DFT results

1. monoclinic Li2GeSe3 (Cc, monoclinic): r2SCAN+rVV10 cell volume V (Z = 4) 559.7 Å³
2. cubic VSi (Fm-3m, cubic): AM05 cell volume V 112.5 Å³, number of formula units Z 4
3. trigonal BaCaCd2Ag2 (P-3m1, trigonal): r2SCAN+SOC cell volume V 168.2 Å³, number of atoms in the cell 6
4. orthorhombic Ge2SnSiO8 (Immm, orthorhombic): MACE-MPA-0 (machine-learned potential) cell volume V (24 atoms) 240.4 Å³
5. TaNb3Mo4 (Pmm2): r2SCAN+D3(BJ)-ATM cell volume V 135.2 Å³, number of formula units Z 1
6. TiCoGe (Cmc21): PET-OMat-S (machine-learned potential) cell volume V (Z = 4) 169.3 Å³
7. trigonal Ga2InAs2Sb (P3m1, trigonal): DFT-PBEsol cell volume V (12 atoms) 318.6 Å³
8. C14H24Si2 (C2/m): HSE06+D3 cell volume V 780.9 Å³, number of atoms in the cell 80, volume per atom 9.761 Å³
9. orthorhombic ZnHfO3 (Pnma, orthorhombic): SevenNet-l3i5+D3(BJ) (machine-learned potential) cell volume V (20 atoms) 226.7 Å³, volume per atom 11.33 Å³
10. Sr2AlGeBi (P21/m): N12 cell volume V (10 atoms) 312.4 Å³
11. GaMo4S8 (F-43m): rev-vdW-DF2 cell volume V (Z = 4) 927.2 Å³
12. rhombohedral CdRuF6 (R-3, rhombohedral): DFT-PBEsol (remark: doubtful: two programs disagree under PBEsol) cell volume V (hexagonal axes) 340.7 Å³, number of atoms in the cell 24
13. trigonal MgTlAsCl6 (P312, trigonal): rVV10+SOC cell volume V (Z = 1) 255.0 Å³
14. orthorhombic Pb2ZnS3 (Cmcm, orthorhombic): DFT (LDA) cell volume V 525.8 Å³, number of formula units Z 4, volume per atom 21.91 Å³
15. tetragonal barium zirconate (BaZrO3) (I4/mcm, tetragonal): rigid-ion Morse (force field) (remark: doubtful) cell volume V (Z = 4) 295.6 Å³
16. hexagonal TaHfInC (P-6m2, hexagonal): HSE03 cell volume V 131.1 Å³, number of formula units Z 2
17. orthorhombic TiMo2ReS8 (Imm2, orthorhombic): PBE+D3(BJ) cell volume V (Z = 2) 414.4 Å³
18. Pb2HfGeN4 (Cm): MACE-MPA-0 (machine-learned potential) cell volume V (16 atoms) 270.7 Å³
19. LiIn5S4Se4 (P-42m): SevenNet-0 (machine-learned potential) cell volume V (14 atoms) 391.9 Å³
20. tetragonal Hf2CB (P4/nmm, tetragonal): DFT-HSE06 cell volume V (Z = 2) 105.8 Å³
21. NbZr3Se6Te2 (P3m1): rev-vdW-DF2 cell volume V (12 atoms) 305.9 Å³
22. monoclinic P2NHF4 (P21/c, monoclinic): r2SCAN+rVV10 cell volume V (32 atoms) 439.4 Å³
23. monoclinic RbPaS3 (C2/m, monoclinic): DFT-r2SCAN cell volume V 607.4 Å³, number of atoms in the cell 20, volume per atom 30.37 Å³
24. monoclinic La2Ce3AcN6 (C2/m, monoclinic): DFT-r2SCAN cell volume V 424.6 Å³, number of atoms in the cell 24
25. fluorite CdF2 (Fm-3m): DFT (LDA) cell volume V (Z = 4) 148.1 Å³
26. monoclinic Sn2Ge3Se5 (C2/m, monoclinic): PET-OMat-S (machine-learned potential) cell volume V 496.6 Å³, number of formula units Z 2
27. ScNbGa2Sb2 (Amm2): DFT-PBEsol cell volume V (Z = 2) 232.5 Å³, volume per atom 19.38 Å³
28. monoclinic ZrMoO5 (Pm, monoclinic): revPBE cell volume V 99.82 Å³, number of atoms in the cell 7
29. BTaO4 (F-43m): DFT-HSE06 cell volume V 435.8 Å³, number of formula units Z 4
30. Ni3RhSi4 (Pm): DFT-r2SCAN cell volume V (Z = 1) 99.60 Å³
31. rhombohedral Ga2GeS (R-3m, rhombohedral): PET-OMat-S (machine-learned potential) cell volume V (hexagonal axes, 12 atoms) 229.8 Å³, volume per atom 19.15 Å³
32. monoclinic Cd3Zn2(PO4)2 (P21/c, monoclinic): r2SCAN+rVV10 cell volume V 436.8 Å³, number of formula units Z 2